[r²SCAN] Co5Pt4 (space group C2/m): unit cell volume (18 atoms) = 236.3 Å³